Formula  Symmetry  Method  States at the Fermi level [per eV per atom]
orthorhombic La-Ag-Al compound LaAgAl3  Cmcm  DFT-r2SCAN  0.34
hexagonal TiPdGe (titanium palladium germanide)  P-62m  DFT-r2SCAN  0.36
tetragonal Mg-Zn-Ga compound Mg2ZnGa8  P4/mmm  DFT-r2SCAN  0.32
tetragonal LaNiRhSnSb  P4/nmm  DFT-r2SCAN  0.72